Within r2SCAN, DyZnTl in P63/mmc is found to have an unscreened intraband plasma energy of 3.70 eV, a minimum unscreened plasma energy over polarizations of 2.55 eV, a lowest bulk plasmon energy of 11.91 eV, a negative of the ratio of the real to the imaginary part of the permittivity at 633 nm of 0.18, a solar absorptivity of the opaque material of 43 % and a fraction of daylight transmitted by a 10-nm-thick film of 30 %.

Within r2SCAN, Zr3Ru5B2 in P4/mbm is found to have an unscreened intraband plasma energy of 3.46 eV, a minimum unscreened plasma energy over polarizations of 3.31 eV, a lowest bulk plasmon energy of 14.42 eV, a solar absorptivity of the opaque material of 46 %, a fraction of daylight transmitted by a 10-nm-thick film of 17 % and a hyperbolic bandwidth of 0.00 eV.

Within r²SCAN+rVV10, Sn3S in Pmm2 is found to have an unscreened intraband plasma energy of 5.77 eV, a minimum unscreened plasma energy over polarizations of 5.49 eV, a lowest bulk plasmon energy of 14.84 eV, a negative of the ratio of the real to the imaginary part of the permittivity at 633 nm of 0.28, a solar absorptivity of the opaque material of 36 % and a fraction of daylight transmitted by a 10-nm-thick film of 23 %.

Within r2SCAN, MnFe2PtN in P4/mmm is found to have an unscreened intraband plasma energy of 3.60 eV, a minimum unscreened plasma energy over polarizations of 3.45 eV, a lowest bulk plasmon energy of 18.89 eV, a solar absorptivity of the opaque material of 48 %, a fraction of daylight transmitted by a 10-nm-thick film of 25 % and a hyperbolic bandwidth of 0.00 eV.

Within r2SCAN, Ba3Au3Ga2 in Cmcm is found to have an unscreened intraband plasma energy of 2.27 eV, a minimum unscreened plasma energy over polarizations of 1.72 eV, a lowest bulk plasmon energy of 8.25 eV, a negative of the ratio of the real to the imaginary part of the permittivity at 633 nm of 0.25, a solar absorptivity of the opaque material of 45 % and a fraction of daylight transmitted by a 10-nm-thick film of 37 %.

NbSe3 in P21/m was studied in r²SCAN+rVV10, where its unscreened intraband plasma energy equals 4.69 eV, its minimum unscreened plasma energy over polarizations equals 1.57 eV, its lowest bulk plasmon energy equals 20.98 eV, its solar absorptivity of the opaque material equals 56 % and its hyperbolic bandwidth equals 0.76 eV.

Within r2SCAN, CuPdSe3 in P21/m is found to have an unscreened intraband plasma energy of 2.61 eV, a minimum unscreened plasma energy over polarizations of 1.45 eV, a lowest bulk plasmon energy of 18.53 eV, a negative of the ratio of the real to the imaginary part of the permittivity at 633 nm of 0.35, a solar absorptivity of the opaque material of 40 % and a fraction of daylight transmitted by a 10-nm-thick film of 28 %.

Within r2SCAN, Sc2Ni3PtGa2 in P3m1 is found to have an unscreened intraband plasma energy of 4.52 eV, a minimum unscreened plasma energy over polarizations of 3.49 eV, a lowest bulk plasmon energy of 14.08 eV, a negative of the ratio of the real to the imaginary part of the permittivity at 633 nm of 0.29, a solar absorptivity of the opaque material of 41 % and a fraction of daylight transmitted by a 10-nm-thick film of 34 %.

Y3Pd7Ge4 in C2/m was studied in r2SCAN, where its unscreened intraband plasma energy equals 2.81 eV, its minimum unscreened plasma energy over polarizations equals 2.54 eV, its lowest bulk plasmon energy equals 13.86 eV, its negative of the ratio of the real to the imaginary part of the permittivity at 633 nm equals 0.04, its solar absorptivity of the opaque material equals 44 % and its fraction of daylight transmitted by a 10-nm-thick film equals 29 %.

Within r2SCAN, Sr3Au4In in Immm is found to have an unscreened intraband plasma energy of 4.63 eV, a minimum unscreened plasma energy over polarizations of 2.77 eV, a lowest bulk plasmon energy of 7.86 eV, a negative of the ratio of the real to the imaginary part of the permittivity at 633 nm of 0.75, a solar absorptivity of the opaque material of 41 % and a fraction of daylight transmitted by a 10-nm-thick film of 50 %.

Within r2SCAN, Ti3Cr2Si3 in P63/mcm is found to have an unscreened intraband plasma energy of 2.53 eV, a minimum unscreened plasma energy over polarizations of 1.20 eV, a lowest bulk plasmon energy of 19.63 eV, a solar absorptivity of the opaque material of 44 %, a fraction of daylight transmitted by a 10-nm-thick film of 19 % and a hyperbolic bandwidth of 0.00 eV.

Within r2SCAN, Zr8Ti in I4/mmm is found to have an unscreened intraband plasma energy of 4.97 eV, a lowest bulk plasmon energy of 9.92 eV, a negative of the ratio of the real to the imaginary part of the permittivity at 633 nm of 0.35, a solar absorptivity of the opaque material of 36 %, a fraction of daylight transmitted by a 10-nm-thick film of 26 % and a hyperbolic bandwidth of 0.00 eV.

Within r²SCAN+rVV10, HfI3 in P63/mcm is found to have an unscreened intraband plasma energy of 2.37 eV, a minimum unscreened plasma energy over polarizations of 0.93 eV, a lowest bulk plasmon energy of 1.65 eV, a threshold photon energy ħω_ib for interband absorption of 0.51 eV, a width of the transparency window above the plasmon of 1.78 eV and a solar absorptivity of the opaque material of 75 %.

La2Pd6As in C2/m was studied in r2SCAN, where its unscreened intraband plasma energy equals 2.87 eV, its minimum unscreened plasma energy over polarizations equals 2.60 eV, its lowest bulk plasmon energy equals 10.59 eV, its solar absorptivity of the opaque material equals 47 %, its fraction of daylight transmitted by a 10-nm-thick film equals 29 % and its hyperbolic bandwidth equals 0.00 eV.

Within r2SCAN, Y2CuAu3Al4 in P-4m2 is found to have an unscreened intraband plasma energy of 5.40 eV, a minimum unscreened plasma energy over polarizations of 4.50 eV, a lowest bulk plasmon energy of 13.81 eV, a negative of the ratio of the real to the imaginary part of the permittivity at 633 nm of 0.76, a solar absorptivity of the opaque material of 37 % and a fraction of daylight transmitted by a 10-nm-thick film of 42 %.

Sc8Ge3AsTe4 in R-3m was studied in r2SCAN, where its unscreened intraband plasma energy equals 2.69 eV, its minimum unscreened plasma energy over polarizations equals 2.43 eV, its lowest bulk plasmon energy equals 0.62 eV, its width of the transparency window above the plasmon equals 0.00 eV, its solar absorptivity of the opaque material equals 58 % and its fraction of daylight transmitted by a 10-nm-thick film equals 36 %.